According to SevenNet-l3i5 (machine-learned potential), trigonal HfMoC (hafnium molybdenum carbide) [P3m1, no. 156] has a volume of the unit cell of 42.96 Å³ and a number of atoms in the cell of 3.
At the DFT (r2SCAN) level, tetragonal Ba-Pd-Au-Ga compound Ba2PdAu4Ga3 [P-4m2, no. 115] shows a conventional cell volume (Z = 1) of 227.6 Å³.
At the DFT (r2SCAN) level, rhombohedral Os4GeSi3 [R3, no. 146] shows a unit cell volume (hexagonal axes) of 331.0 Å³ and a number of atoms in the cell of 24.
According to PET-OMAD-S (machine-learned potential), monoclinic WVBC [Pm, no. 6] has a cell volume V of 36.93 Å³ and a number of formula units Z of 1.
According to DFT (r2SCAN), tetragonal Sr2NaSiCl [P4mm, no. 99] has a cell volume V (Z = 1) of 217.1 Å³.
At the r2SCAN+U level, triclinic In3WO7 (indium tungsten oxide) [P1, no. 1] shows a cell volume of 267.7 Å³ and a number of atoms in the cell of 22.
According to HSEsol, Cs2PdI6 [I4/mmm] has a volume of the unit cell (Z = 2) of 727.4 Å³.
At the DFT (r2SCAN) level, rhombohedral Al2Ti5N3 (aluminum titanium nitride) [R-3m, no. 166] shows a unit cell volume (hexagonal axes) of 370.2 Å³ and a number of formula units Z of 3.
At the DFT (r2SCAN) level, hexagonal Li2ZnSi (lithium zinc silicide) [P63/mmc, no. 194] shows a unit cell volume of 127.4 Å³ and a number of atoms in the cell of 8.
According to PET-MAD-S 1.6 (machine-learned potential), Zr2CN [Pnma] has a cell volume (Z = 4) of 200.9 Å³.
At the MACE-MPA-0 (machine-learned potential) level, rhombohedral Hf-V-Cr compound Hf2V3Cr [R-3m, no. 166] (remark: doubtful: it relaxed to a cell whose proportions differ from the given one's by over 8%) shows a unit-cell volume (hexagonal axes, Z = 3) of 287.0 Å³ and a volume per atom of 15.94 Å³.
According to DFT (r2SCAN), orthorhombic CaCdSe2 (calcium cadmium selenide) [Pnma, no. 62] has a volume of the conventional unit cell (Z = 4) of 472.0 Å³.
At the DFT (PBEsol) level, tetragonal SbAsO4 [I41/a, no. 88] shows a unit-cell volume of 289.7 Å³ and a number of atoms in the cell of 24.
At the SevenNet-0+D3(BJ) (machine-learned potential) level, Ba4Zn3CdO4S4 [Cm] shows a unit-cell volume of 709.9 Å³ and a number of atoms in the cell of 32.
According to DFT (r2SCAN), Ta2Ru3In [P4/mmm] has a volume of the unit cell (Z = 1) of 95.83 Å³.
According to DFT (r2SCAN), rhombohedral Ti-Ni compound Ti3Ni4 [R-3, no. 148] has a unit-cell volume (hexagonal axes) of 539.7 Å³ and a number of formula units Z of 6.
At the r2SCAN+rVV10 level, CdC4N2H4Cl2 [C2/m] shows a unit-cell volume of 327.6 Å³ and a number of formula units Z of 2.
According to DFT (PBE), L21 InTiAu2 has a volume of the unit cell (Z = 4) of 296.0 Å³ and a volume per atom of 18.50 Å³.
According to PET-OMAD-S (machine-learned potential), orthorhombic Ta-W-Mo-Al compound Ta2WMoAl12 [Pmmm, no. 47] has a volume of the unit cell of 242.8 Å³ and a number of formula units Z of 1.
According to r2SCAN+D3(BJ), triclinic In4K4As3P [P1, no. 1] has a unit-cell volume of 358.9 Å³ and a number of atoms in the cell of 12.
At the DFT (r2SCAN) level, trigonal PtLaSbO6 [P312, no. 149] shows a cell volume (9 atoms) of 125.6 Å³ and a volume per atom of 13.96 Å³.
According to r2SCAN+D3(BJ)-ATM, C6H2B2F2Se4 [P-1] has a unit-cell volume (Z = 1) of 258.2 Å³.
At the DFT (PBE) level, hexagonal VC (vanadium carbide) [P63/mmc, no. 194] shows a conventional cell volume of 72.80 Å³ and a number of atoms in the cell of 8.
According to r2SCAN+U, orthorhombic TiV2O6 (titanium vanadium oxide) [Pmn21, no. 31] has a unit cell volume of 182.0 Å³ and a number of formula units Z of 2.
According to DFT (PBE), TaTiRu2 [P4/mmm] has a unit cell volume (Z = 1) of 61.07 Å³.
At the MACE-MPA-0+D3(BJ) (machine-learned potential) level, KNaTa2O6 [R3] shows a volume of the unit cell (hexagonal axes, 30 atoms) of 424.8 Å³.
At the r2SCAN+rVV10 level, triclinic C8H11Cl3CuN4O3 [P-1, no. 2] shows a unit cell volume (Z = 2) of 643.2 Å³ and a volume per atom of 10.72 Å³.
According to SevenNet-l3i5 (machine-learned potential), Y3Pd2Ga [P4/mmm] has a volume of the conventional unit cell of 133.8 Å³ and a number of formula units Z of 1.
According to DFT (r2SCAN), half-Heusler IrTiSb [F-43m, no. 216] has a unit cell volume (12 atoms) of 231.1 Å³ and a volume per atom of 19.26 Å³.
At the r2SCAN+rVV10 level, monoclinic Ga2Mg2PN5 [Pc, no. 7] shows a volume of the conventional unit cell (80 atoms) of 882.4 Å³.
At the MACE-MPA-0 (machine-learned potential) level, orthorhombic CoNi2Si6 (cobalt nickel silicide) [Immm, no. 71] shows a unit cell volume of 238.1 Å³, a number of formula units Z of 2 and a volume per atom of 13.23 Å³.
At the DFT (r2SCAN) level, Sc4SnSbN [Cmcm] shows a cell volume V of 567.8 Å³, a number of formula units Z of 4 and a volume per atom of 20.28 Å³.